DFT results

NbW [Fd3̄m, No. 227] | PET-OMat-S (machine-learned potential) | unit cell volume: 273.2 Å³ | number of atoms in the cell: 16
W₂Mo₃ [Fmmm, No. 69] | DFT-r2SCAN | unit cell volume: 315.2 Å³ | number of atoms in the cell: 20
Y₃InO [Pm3̄m, No. 221] | DFT-PBEsol | unit cell volume (5 atoms): 105.1 Å³
Na₂CdGe₂S₆ [Cc, No. 9] | DFT-r2SCAN | unit cell volume (44 atoms): 1073 Å³